Crystal; Space group; System; Method; Remark; Result
diamond-cubic Ge; Fd-3m; C on Ge's site next to a vacancy of Ge; HSE06; -; "E_bind for Fermi energy at the valence band edge (isolated defects minus complex) 0.16 eV; E_bind for Fermi energy at mid-gap (isolated defects minus complex) 0.10 eV; E_bind for Fermi energy at the conduction band edge (isolated defects minus complex) 0.00 eV; E_bind for neutral defects (isolated defects minus complex) 0.16 eV"
quartz (SiO2); P3_221; V(Si)-C(Si) pair; HSE06; "C_Si–v_Si(-3) may not be converged; C_Si–v_Si can rearrange into a lower defect; v_Si(-3) may not be converged"; E_bind for C(Si)[0] + V(Si)[3-] ⇌ (C(Si)–V(Si))[3-] (isolated defects minus complex) 1.07 eV
Si; -; C(i)-P(Si) pair; r²SCAN; -; "E_bind for P(Si)[1+] + C(i)[0] ⇌ (P(Si)–C(i))[1+] (isolated defects minus complex) 0.28 eV; E_bind for P(Si)[1+] + C(i)[1-] ⇌ (P(Si)–C(i))[0] (isolated defects minus complex) 0.95 eV"
GaN; -; O(N)-Li(Ga) pair; r²SCAN; -; "E_bind for Li(Ga)[0] + O(N)[1+] ⇌ (Li(Ga)–O(N))[1+] (isolated defects minus complex) 0.90 eV; E_bind for Li(Ga)[1-] + O(N)[1+] ⇌ (Li(Ga)–O(N))[0] (isolated defects minus complex) 1.27 eV; E_bind for Li(Ga)[2-] + O(N)[1+] ⇌ (Li(Ga)–O(N))[1-] (isolated defects minus complex) 1.69 eV"
α-Al2O3; -; Ge(Al)-F(O) pair; HSE06; -; "E_bind for Fermi energy at the valence band edge (isolated defects minus complex) -0.63 eV; E_bind for Fermi energy at mid-gap (isolated defects minus complex) -0.63 eV; E_bind for neutral defects (isolated defects minus complex) 4.15 eV"
HfSiO4; I41/amd; P on Si's site next to Y on Hf's site; HSE06; "some electrons of P_Si–Y_Hf(-4) may be the host's own; P_Si–Y_Hf(-4) may not be converged; some electrons of P_Si(-5) may be the host's own; P_Si(-5) may not be converged"; E_bind for Fermi energy at the conduction band edge (isolated defects minus complex) -1.35 eV
Cu2O; Pn-3m; N on O's site next to N on O's site; HSE06; -; "E_bind for Fermi energy at the valence band edge (isolated defects minus complex) 0.15 eV; E_bind for Fermi energy at mid-gap (isolated defects minus complex) -0.16 eV; E_bind for Fermi energy at the conduction band edge (isolated defects minus complex) -0.39 eV; E_bind for neutral defects (isolated defects minus complex) 0.14 eV"
baddeleyite-type HfO2; -; Si(Hf)-Mg(Hf) pair; HSE06; "some electrons of Mg_Hf–Si_Hf(-4) may be the host's own; Mg_Hf–Si_Hf(-4) may not be converged; some electrons of Si_Hf(-2) may be the host's own"; E_bind for Mg(Hf)[2-] + Si(Hf)[2-] ⇌ (Mg(Hf)–Si(Hf))[4-] (isolated defects minus complex) -0.33 eV
AlAs; -; O(As)-Be(Al) pair; HSE06; -; E_bind for Be(Al)[1-] + O(As)[1+] ⇌ (Be(Al)–O(As))[0] (isolated defects minus complex) 1.05 eV
β-Ga2O3; C2/m; In(Ga)-Cl(O) pair; PBE0; -; E_bind for Cl(O)[1+] + In(Ga)[0] ⇌ (Cl(O)–In(Ga))[1+] (isolated defects minus complex) -0.14 eV
monoclinic ZrO2; P2_1/c; V(Zr)-Cl(O) pair; HSE06; "Cl_O–v_Zr(+1) can rearrange into a lower defect; the host may rearrange around Cl_O–v_Zr(+1); Cl_O–v_Zr can rearrange into a lower defect; the host may rearrange around v_Zr(0); v_Zr can rearrange into a lower defect"; E_bind for Cl(O)[1+] + V(Zr)[0] ⇌ (Cl(O)–V(Zr))[1+] (isolated defects minus complex) 2.00 eV
beta-Si3N4; -; Ge(Si)-C(N) pair; r²SCAN; some electrons of C_N–Ge_Si(-3) may be the host's own; E_bind for C(N)[1-] + Ge(Si)[2-] ⇌ (C(N)–Ge(Si))[3-] (isolated defects minus complex) -1.01 eV
monoclinic InGaZnO4; P2/m; V(Zn)-N(O) pair, chemically ordered alloy; HSE06; "N_O–v_Zn(+3) can rearrange into a lower defect; the host may rearrange around N_O–v_Zn(+3); N_O–v_Zn can rearrange into a lower defect; N_O(+4) may not be converged"; E_bind for N(O)[4+] + V(Zn)[1-] ⇌ (N(O)–V(Zn))[3+] (isolated defects minus complex) 5.08 eV
InP; -; Cd(In)-Be(In) pair; HSE06; -; "E_bind for Fermi energy at mid-gap (isolated defects minus complex) -0.27 eV; E_bind for Fermi energy at the conduction band edge (isolated defects minus complex) -0.27 eV"
zinc-blende SiC; -; H(i)-N(C) pair; HSE06; -; "E_bind for Fermi energy at the valence band edge (isolated defects minus complex) -0.43 eV; E_bind for Fermi energy at mid-gap (isolated defects minus complex) -0.43 eV; E_bind for Fermi energy at the conduction band edge (isolated defects minus complex) 0.66 eV; E_bind for neutral defects (isolated defects minus complex) 1.63 eV"
zinc-blende GaP; F-43m; N on P's site next to S on P's site; HSE06; -; E_bind for N(P)[0] + S(P)[1+] ⇌ (N(P)–S(P))[1+] (isolated defects minus complex) 0.02 eV